Simulation summary

CsRbGeOSe2 (space group P-1); r2SCAN+rVV10; density of states effective mass for electrons 0.43 m_e; effective DOS Nc (T = 300 K) 7e+18 per cm³; gap to the next-higher conduction band 1.16 eV; effective mass of holes 3.2 m_e; valence band DOS mass 6.6 m_e; effective DOS Nv (T = 300 K) 4.3e+20 per cm³
MnSbF4 (space group I4_1/amd); r2SCAN+U; density of states effective mass for electrons 3.7 m_e; effective DOS Nc (T = 300 K) 1.8e+20 per cm³; energy separation to the next conduction band of the same spin 1.10 eV; effective mass of holes 0.69 m_e; valence band DOS mass 2.6 m_e; effective DOS Nv (T = 300 K) 1e+20 per cm³